DFT results

At the DFT (PBEsol) level, KCdSbBrCl5 [P1] (remark: doubtful) shows a mean electron mass of 1.00 electron masses.
At the DFT (PBEsol) level, GeZr3SnO10 [R3m] (cell parameters taken from HfZr3SnO10) shows a mean electron mass of 0.76 electron masses.
According to r²SCAN+rVV10, C7H10N2O2 [P-1] has a mean electron mass of 6.00 electron masses.
According to r²SCAN+rVV10, Cs3KCu2Cl6 [P-3m1] has a mean electron mass of 0.58 electron masses.
According to DFT (r2SCAN), RbSc(SeO3)2 [P63mc] has a mean electron mass of 2.00 electron masses.
According to DFT (r2SCAN), ordered In0.5Ga1.5Se2Te [Cm] has a mean electron mass of 0.16 electron masses.
At the r²SCAN+rVV10 level, VSbO2F6 [P-1] shows a mean electron mass of 17.00 electron masses.
At the DFT (r2SCAN) level, K3Sb7O9S3 [P63] shows a mean electron mass of 1.50 electron masses.
At the DFT (r2SCAN) level, CoAsP [P21/c] shows a mean electron mass of 1.20 electron masses.
According to DFT (r2SCAN), ordered Cd0.5Zn0.5Se0.75Te0.25 [C2] (-1% equibiaxial strain in (001)) has a mean electron mass of 0.11 electron masses.
At the DFT (r2SCAN) level, Na2PbGeTe3Se [Cm] shows a mean electron mass of 0.51 electron masses.
According to r²SCAN+rVV10, Sr2OTe [Cmcm] has a mean electron mass of 0.40 electron masses.